1. SrLiZn2Ga (Imm2): r2SCAN+SOC volume 21.1 Å³/atom